First-principles data

DFT-HSE06 gives P on N's site next to interstitial Ga in wurtzite GaN (P63mc) a metastable transition level above valence band (+3/+2) of 2.09 eV, a metastable transition level below conduction band (+3/+2) of 1.10 eV, a metastable transition level above valence band (+2/+1) of 1.86 eV and a metastable transition level below conduction band (+2/+1) of 1.34 eV.
r2SCAN+rVV10 with HSE06 band edges gives an YPt$_3$ (110) (Pm$\bar{3}$m) contact to LaLuO$_3$ (100) (Pnma) (remark: this method failed a lab check: a barrier's change between two metals on one substrate) an electron barrier of 3.45 eV and a hole barrier of 3.10 eV.
DFT-r2SCAN predicts that LaAgSbO (P4/nmm, No. 129) has a plasma frequency of 3.48 eV, a rms Fermi velocity of 6.52 ×10⁵ m/s, a resistivity times mean free path of 27.4 ×10⁻¹⁶ Ω m², a lowest plasma frequency of 0.54 eV, a highest plasma frequency of 4.25 eV and a resistivity times mean free path along best axis of 18.5 ×10⁻¹⁶ Ω m².
DFT-r2SCAN predicts that Cu$_6$Zn$_5$Al (Cmmm, No. 65) has a mean Bader basin volume (Cu) of 13.5 Å³, a mean Bader basin volume (Zn) of 12.2 Å³ and a mean Bader basin volume (Al) of 7.9 Å³.
DFT-r2SCAN predicts that BaPt$_3$Al$_5$ (Cmcm, No. 63) has a bulk modulus of 109 GPa.
r2SCAN+rVV10 with HSE06 band edges gives InGaAs$_2$ (100) (P$\bar{4}$m2) [zincblende (110)] grown on Cu$_2$HgSiTe$_4$ (001) (I$\bar{4}$2m) a valence offset (film less substrate) of -0.208 eV and a conduction offset (film less substrate) of -0.343 eV.
r2SCAN+U gives Ca$_2$BeMnO$_5$ (Cmc2$_1$, No. 36) an electron effective mass of 1.50 m_e.
r2SCAN+rVV10 gives the Mössbauer hyperfine parameters of 99Ru in ordered RuI$_{2.5}$Cl$_{0.5}$ (Amm2, No. 38) an isomer shift against Ru metal (Ru) of -0.69 mm/s, a quadrupole coupling (Ru) of 1.11 mm/s, a field gradient Vzz (Ru) of 14.3 ×10²¹ V/m² and a field gradient's asymmetry (Ru) of 0.11.
DFT-r2SCAN predicts that Pd2Cu2Au3 (C2/m) has a unscreened plasma energy of free electrons of 5.92 eV, a least unscreened plasma energy over polarisations of 5.44 eV, a plasmonic quality −ε1/ε2 at 633 nm of 0.53, a sunlight absorbed by an opaque piece of 33 %, a daylight through a 10 nm film of 30 % and a width of hyperbolic range of 0.00 eV.
SevenNet-l3i5 (machine-learned potential) gives Ga$_2$Al$_3$NSb$_4$ (R3m, No. 160) a volume of 25.4 Å³/atom.
r2SCAN+rVV10 predicts that a-Ta$_{0.54}$Si$_{0.25}$Zr$_{0.21}$O$_x$ (remark: a learned potential made the glass; this method failed its lab check; its conductivities tend to be low) has a Allen-Feldman thermal conductivity (600 K) of 0.804 W/(m K).
r2SCAN+rVV10 with HSE06 band edges gives a Bi (0001) (R$\bar{3}$m) contact to GeS$_2$ (001) (P2$_1$/c) (remark: this method failed a lab check: a barrier's change between two metals on one substrate) an electron barrier of 0.52 eV and a hole barrier of 2.94 eV.
r2SCAN+rVV10 gives Cu$_9$Sc$_5$Se$_{12}$ (P31m, No. 157) a volume of 19.4 Å³/atom.
r2SCAN+U predicts that BaLuFe4O7 (P21) has a bulk modulus of 120 GPa.
DFT-PBEsol gives MnGe (P213) (at 15 GPa) a lowest optical phonon at the zone centre (negative if imaginary) of 155.1 cm⁻¹.
DFT-r2SCAN gives NaCm$_3$SiS$_7$ (P6$_3$, No. 173) a formation energy of -1.80 eV/atom.
r2SCAN+rVV10 gives Ba2ScAg3Sb4 (P-4m2) a magnetisation of 0.019 T and a spin polarisation at Fermi level of 38 %.
DFT-r2SCAN predicts that AgF (P$\bar{6}$m2, No. 187) has an electrons per atom (filled shells, Ag 4d) of 9.9, a band centre from the valence band top (filled shells, Ag 4d) of -1.39 eV, an electrons per atom (filled shells, F 2p) of 5.7 and a band centre from the valence band top (filled shells, F 2p) of -3.73 eV.
PBEsol+DMFT predicts that Mn4P3 (C2/m) has a largest lasting moment of a d shell in the paramagnet of 1.660 μB and a largest instantaneous moment of a d shell of 2.427 μB.
r2SCAN+U predicts that La$_2$CoHfO$_6$ (P2$_1$/c, No. 14) has a largest spin moment within a sphere of 2.63 μB and a best other order less best altermagnet of -2.4 meV per magnetic atom.
r2SCAN+rVV10 with HSE06 band edges gives monolayer PtSe2 on Ni(111) (remark: this method failed a lab check: a barrier's change between two contacts, against spectra) an electron barrier of 1.118 eV and a hole barrier of 0.623 eV.
SevenNet-l3i5 (machine-learned potential) gives ordered Mg$_{0.5}$Cd$_{0.5}$PbAs$_2$ (I$\bar{4}$, No. 82) a shear modulus (Hill average) of 12.75 GPa, a Young's modulus (Hill average) of 35.22 GPa, an elastic constant C11 of 60.56 GPa, an elastic constant C12 of 43.28 GPa, an elastic constant C13 of 42.70 GPa and an elastic constant C33 of 65.05 GPa.
DFT-r2SCAN predicts that Cs2KLuF6 (Fm-3m) has a field gradient Vzz (Cs) of 0.00 ×10²¹ V/m², a field gradient Vzz (K) of 0.00 ×10²¹ V/m², a field gradient Vzz (Lu) of 0.00 ×10²¹ V/m², a field gradient Vzz (F) of 0.66 ×10²¹ V/m² and a field gradient's asymmetry (F) of 0.00.
DFT-r2SCAN predicts that Sr$_2$AgCuS$_2$F$_2$ (P$\bar{4}$m2, No. 115) has a computed band gap of 1.69 eV.
DFT-r2SCAN gives the (11$\bar{2}$0) surface plane of Ti$_3$Co$_4$Ga (R$\bar{3}$m, No. 166) a work function of 4.36 eV.
DFT-r2SCAN predicts that Gd3CoAl3Ge2 (P-62m) has a states at the Fermi level of 0.23 per eV per atom.
r2SCAN+rVV10 predicts that C14H16N2O4 (Pc) has an energy above hull of 164 meV/atom, a cohesive energy of 4.91 eV/atom and a density of 1.43 g/cm³.
r2SCAN+D4 gives NeP$_2$ (P$\bar{3}$m1, No. 164) a formation energy of 0.04 eV/atom.
HSE06 with spin–orbit coupling predicts that holes in BaAgSF (P4/nmm) has a highest power factor over relaxation time (300 K) of 15 ×10¹⁰ W/(m K² s), a highest power factor over relaxation time (600 K) of 27 ×10¹⁰ W/(m K² s) and a highest power factor over relaxation time (900 K) of 35 ×10¹⁰ W/(m K² s).
DFT-HSE06 predicts that Na4SrCl6 (Cmcm) has a computed least direct gap of 6.49 eV and a computed band gap with spin-orbit coupling of 6.47 eV.
OFR2 predicts that Ir$_2$Ga$_5$ (C2/c, No. 15) (under uniaxial strain of -3% in the [010] direction) has a density of states within about 0.4 eV of the Fermi level of 0.183 states/eV per atom.
DFT-r2SCAN predicts that Cu$_2$HgO$_3$ (Pmmn, No. 59) has a volume of 12.5 Å³/atom.